DFT results

Ag3InAl2Se6 in I-4, tetragonal by r2SCAN+SOC (remark: The undoped crystal's own electrons and holes change the coefficient by 10 μV/K or more up to 10¹⁸ per cm³ at 900 K, and the second set's often at heavier doping and lower temperature too. Those values hang on the gap, and on giving electrons and holes the same relaxation time. r2SCAN usually makes a gap too narrow. HSE06 gives these bands a gap of 1.75 eV) => undoped Seebeck coefficient (900 K) -604 μV/K
BaPtS2 in Cmcm, orthorhombic by r2SCAN+SOC (remark: The undoped crystal's own electrons and holes change the coefficient by 10 μV/K or more up to 10¹⁹ per cm³ at 300 K, up to 10²⁰ at 600 K and up to 10²⁰ at 900 K, and the second set's often at heavier doping and lower temperature too. Those values, of which some even have their sign reversed, hang on the gap, and on giving electrons and holes the same relaxation time. r2SCAN usually makes a gap too narrow. HSE06 gives these bands a gap of 0.92 eV) => undoped Seebeck coefficient (c, 300 K) 208 μV/K, undoped Seebeck coefficient (c, 600 K) 100 μV/K, undoped Seebeck coefficient (c, 900 K) 65 μV/K
Ag3Sn2Si3P6 in I-43m by HSE06+SOC => undoped Seebeck coefficient (300 K) -237 μV/K, undoped Seebeck coefficient (600 K) -56 μV/K, undoped Seebeck coefficient (900 K) -8 μV/K
Zr2Pt2AlSb in I-42d, tetragonal by HSE06+SOC => undoped Seebeck coefficient (900 K) -349 μV/K
YZn3N3 in P63/mmc, hexagonal by r2SCAN+SOC (remark: The undoped crystal's own electrons and holes change the coefficient by 10 μV/K or more up to 10¹⁸ per cm³ at 900 K, and the second set's often at heavier doping and lower temperature too. Those values hang on the gap, and on giving electrons and holes the same relaxation time. r2SCAN usually makes a gap too narrow. HSE06 gives these bands a gap of 1.84 eV) => undoped Seebeck coefficient (600 K) -530 μV/K, undoped Seebeck coefficient (900 K) -345 μV/K
Yb4As2O in I4/mmm by r2SCAN+SOC (remark: The undoped crystal's own electrons and holes change the coefficient by 10 μV/K or more up to 10²¹ per cm³ at 300 K, up to 10²¹ at 600 K and up to 10²¹ at 900 K, and the second set's often at heavier doping and lower temperature too. Those values, of which some even have their sign reversed, hang on the overlap, and on giving electrons and holes the same relaxation time. r2SCAN can close a real gap; The holes are so heavy that they may hop rather than move in bands, which the calculation assumes) => undoped Seebeck coefficient (a, 300 K) -112 μV/K, undoped Seebeck coefficient (a, 600 K) -117 μV/K, undoped Seebeck coefficient (a, 900 K) -105 μV/K, undoped Seebeck coefficient (c, 300 K) -64 μV/K, undoped Seebeck coefficient (c, 600 K) -102 μV/K, undoped Seebeck coefficient (c, 900 K) -95 μV/K
Y2CuInS4 in Cmcm, orthorhombic by HSE06+SOC => undoped Seebeck coefficient (900 K) -114 μV/K
BaAuScSe3 in P21/m, monoclinic by HSE06+SOC => undoped Seebeck coefficient (best conducting, 600 K) 148 μV/K, undoped Seebeck coefficient (best conducting, 900 K) 83 μV/K, undoped Seebeck coefficient (second, 600 K) -566 μV/K, undoped Seebeck coefficient (second, 900 K) -450 μV/K, undoped Seebeck coefficient (third, 600 K) 553 μV/K, undoped Seebeck coefficient (third, 900 K) 344 μV/K
AgIn3P2Te2 in P-4m2, tetragonal by r2SCAN+SOC (remark: The undoped crystal's own electrons and holes change the coefficient by 10 μV/K or more up to 10¹⁹ per cm³ at 600 K and up to 10²⁰ at 900 K, and the second set's often at heavier doping and lower temperature too. Those values, of which some even have their sign reversed, hang on the gap, and on giving electrons and holes the same relaxation time. r2SCAN usually makes a gap too narrow. HSE06 gives these bands a gap of 0.60 eV) => undoped Seebeck coefficient (a, 300 K) -277 μV/K, undoped Seebeck coefficient (a, 600 K) -133 μV/K, undoped Seebeck coefficient (a, 900 K) -78 μV/K, undoped Seebeck coefficient (c, 300 K) -402 μV/K, undoped Seebeck coefficient (c, 600 K) -242 μV/K, undoped Seebeck coefficient (c, 900 K) -200 μV/K
HgCd3O4 in Pmn21 by r2SCAN+SOC (remark: The undoped crystal's own electrons and holes change the coefficient by 10 μV/K or more up to 10²⁰ per cm³ at 300 K, up to 10²⁰ at 600 K and up to 10²¹ at 900 K, and the second set's often at heavier doping and lower temperature too. Those values, of which some even have their sign reversed, hang on the gap, and on giving electrons and holes the same relaxation time. r2SCAN usually makes a gap too narrow. HSE06 gives these bands a gap of 0.56 eV) => undoped Seebeck coefficient (c, 300 K) -91 μV/K, undoped Seebeck coefficient (c, 600 K) -89 μV/K, undoped Seebeck coefficient (c, 900 K) -89 μV/K
Ag2CdSnSeS3 in Cm, monoclinic by HSE06+SOC => undoped Seebeck coefficient (600 K) -633 μV/K, undoped Seebeck coefficient (900 K) -428 μV/K
BaHfN2 in P4/nmm, tetragonal by r2SCAN+SOC => undoped Seebeck coefficient (a, 900 K) -403 μV/K
As2Se3 in P-3m1, trigonal by HSE06+SOC => undoped Seebeck coefficient (a, 600 K) -368 μV/K, undoped Seebeck coefficient (a, 900 K) -221 μV/K, undoped Seebeck coefficient (c, 600 K) 280 μV/K, undoped Seebeck coefficient (c, 900 K) 151 μV/K
Cu2ZnGeTe3S in Cm by r2SCAN+SOC (remark: The undoped crystal's own electrons and holes change the coefficient by 10 μV/K or more up to 10¹⁹ per cm³ at 300 K, up to 10²⁰ at 600 K and up to 10²⁰ at 900 K, and the second set's often at heavier doping and lower temperature too. Those values, of which some even have their sign reversed, hang on the overlap, and on giving electrons and holes the same relaxation time. r2SCAN can close a real gap. HSE06 gives these bands a gap of 0.41 eV) => undoped Seebeck coefficient (best conducting, 300 K) 38 μV/K, undoped Seebeck coefficient (best conducting, 600 K) 26 μV/K, undoped Seebeck coefficient (best conducting, 900 K) 20 μV/K, undoped Seebeck coefficient (second, 300 K) 2 μV/K, undoped Seebeck coefficient (second, 600 K) 6 μV/K, undoped Seebeck coefficient (second, 900 K) -86 μV/K
TaTe4 in P4/mcc, tetragonal by r2SCAN+SOC (remark: The undoped crystal's own electrons and holes change the coefficient by 10 μV/K or more up to 10²¹ per cm³ at 300 K, up to 10²¹ at 600 K and up to 10²¹ at 900 K, and the second set's often at heavier doping and lower temperature too. Those values, of which some even have their sign reversed, hang on the overlap, and on giving electrons and holes the same relaxation time. r2SCAN can close a real gap. HSE06 gives these bands no gap) => undoped Seebeck coefficient (300 K) -6 μV/K, undoped Seebeck coefficient (600 K) -11 μV/K, undoped Seebeck coefficient (900 K) -13 μV/K
Sr2GaGeP in P21/m, monoclinic by HSE06+SOC => undoped Seebeck coefficient (third, 900 K) -25 μV/K